| formula | symmetry | case | method | remark | result |
|---|---|---|---|---|---|
| Bi<sub>2</sub>BaO<sub>5</sub> | Cmcm | - | DFT-r2SCAN | - | C11 153 GPa; C12 83.3 GPa; C13 76.0 GPa; C22 114 GPa; C23 73.7 GPa; C33 170 GPa |
| LiTlI<sub>4</sub>O<sub>12</sub> | P-1 | - | DFT-HSE06 | - | calculated lowest direct bandgap 3.72 eV; calculated band gap in the presence of spin-orbit coupling 3.70 eV; calculated minimum direct band gap with spin-orbit coupling 3.72 eV |
| Ba5Si8O21 | C2/c | - | DFT-r2SCAN | - | magnetization M 0.0 μB per atom |
| Hg2CdSeS2 | Cmc21 | electrons | HSE06 + spin-orbit coupling | - | maximum power factor divided by relaxation time at 300 K 1.1 ×10¹⁰ W/(m K² s); maximum power factor divided by relaxation time at 600 K 3.0 ×10¹⁰ W/(m K² s); maximum power factor divided by relaxation time at 900 K 5.5 ×10¹⁰ W/(m K² s) |
| Zn<sub>5</sub>Pd (10-10) surface | P-62m | 12.2 Å thin film | DFT-r2SCAN | - | workfunction 4.0 eV |
| CsLuSe2 | R-3m | at 300 K | r2SCAN+rVV10 | - | median mean free path of heat carriers 19 nm; thermal-conductivity-weighted median phonon group velocity 1.6 km s⁻¹; κ-weighted median phonon relaxation time 12 ps |
| Sn<sub>2</sub>Rh<sub>2</sub>Sr | P4/nmm | - | r2SCAN+rVV10 | - | bulk elastic modulus 104 GPa |
| AlInCu<sub>2</sub>S<sub>4</sub> | I-4 | - | DFT-r2SCAN | - | one-dimensional rms displacement of Cu atoms at 298 K 0.126 Å; one-dimensional rms displacement of In atoms at 298 K 0.099 Å; one-dimensional rms displacement of Al atoms at 298 K 0.091 Å; one-dimensional rms displacement of S atoms at 298 K 0.093 Å |
| CoLiKO<sub>3</sub> | Cmcm | - | DFT-r2SCAN | - | antiferromagnetic-to-paramagnetic transition temperature 81 K; velocity of the slowest spin waves 5.6 km s⁻¹ |
| amorphous Ti<sub>0.48</sub>La<sub>0.32</sub>Nb<sub>0.2</sub>O<sub>x</sub> | - | - | r2SCAN+rVV10 | a learned potential made the glass | minimum thermal conductivity at 300 K (Cahill-Pohl model) 0.93 W/mK; Cahill-Pohl minimum thermal conductivity at high temperature 1.0 W/mK; v<sub>L</sub> 5.21 km s⁻¹; S-wave velocity 2.67 km s⁻¹ |
| GaNb<sub>5</sub>Sb<sub>2</sub> | I4/mcm | - | DFT-r2SCAN | - | ΔH<sub>f</sub> -0.4 eV atom⁻¹ |
| Zr4ZnGeC2 | P-6m2 | - | DFT-r2SCAN | - | CIE 1976 lightness 75; CIELAB a* (+ red, − green) 0.00; CIE 1976 b* coordinate 6; metric chroma C*<sub>ab</sub> 6 |
| GeAsSe | C2/m | interstitial hydrogen atom, at the allowed chemical potentials that minimize its formation energy | r2SCAN+rVV10 with HSE06 band edges | further charges may be stable | formation energy ΔE<sub>f</sub> with the Fermi level at the center of the bandgap 1.35 eV |
| IrCu<sub>2</sub>O<sub>4</sub> | P2/m | - | r2SCAN+rVV10 | - | ΔH<sub>f</sub> -0.8 eV atom⁻¹ |
| amorphous Ge–Si–Se–S (40 at.% Ge, 17 at.% Si, 28.8 at.% Se and 14.2 at.% S) | - | - | a learned potential | - | specific mass 3.794 g cm⁻³; number density n 37.381 atoms/nm³; mean number of nearest neighbours per atom 3.125 |
| GaCo<sub>3</sub>Mo<sub>2</sub> | P6<sub>3</sub>/mmc | - | r2SCAN + spin-orbit coupling | - | orbital magnetic moment of cobalt with spins along c 0.080 Bohr magnetons; μ<sub>orb</sub> of Co (spins ∥ a) 0.087 Bohr magnetons |
| Nb<sub>4</sub>TiO<sub>5</sub> | P4/m | - | r2SCAN+U, with independent particles | - | 365 nm k value of the film 2.28; n<sub>film</sub>(365 nm) 1.86 |
| MgB<sub>2</sub>GeO<sub>6</sub> | R-3 | - | DFT (LDA) | - | calculated minimum direct band gap 4.867 eV |
| Ca5Zn4Ga | P4/mmm | - | DFT-r2SCAN | - | C11 55.2 GPa; C12 30.3 GPa; C13 27.4 GPa; C33 58.2 GPa; C44 36.2 GPa; C66 36.4 GPa |
| Al2(CN2)3 | R-3c | holes | HSE06 + spin-orbit coupling | - | Seebeck coefficient S at T = 300 K and doping concentration 1e+18 cm⁻³ 695 μV K⁻¹; Seebeck coefficient S at T = 300 K and doping concentration 1e+19 cm⁻³ 497 μV K⁻¹; Seebeck coefficient S at T = 300 K and doping concentration 1e+20 cm⁻³ 303 μV K⁻¹; Seebeck coefficient S at T = 300 K and doping concentration 1e+21 cm⁻³ 130 μV K⁻¹ |
| Bi<sub>4</sub>In<sub>6</sub>Ba | P-6m2 | - | r2SCAN+rVV10 | - | per-atom electron population of the occupied Ba(5p) states 6.0; occupied Ba 5p band centre relative to E<sub>F</sub> -14.43 eV; per-atom electron population of the occupied In(5s) states 1.5; occupied In 5s band centre relative to E<sub>F</sub> -4.51 eV; per-atom electron population of the occupied In(5p) states 1.6; per-atom electron population of the occupied Bi(6s) states 1.7 |
| Be<sub>8</sub>Na<sub>6</sub>O<sub>11</sub> | P-1 | - | diffusion Monte Carlo on cohesion (with LDA's fixed nodes, against r2SCAN) | - | cohesive energy correction ΔE<sub>coh</sub> from diffusion quantum Monte Carlo -0.11 eV atom⁻¹ |
| CdNa<sub>3</sub>SbSe<sub>4</sub> | P2<sub>1</sub>/c | - | r2SCAN+rVV10 | - | avg. Bader charge (Na) 0.86 e; avg. Bader charge (Cd) 0.73 e; avg. Bader charge (Sb) 0.92 e; avg. Bader charge (Se) -1.05 e |
| ThNBr | P4/nmm | - | r2SCAN+rVV10 | - | bulk elastic modulus 60 GPa |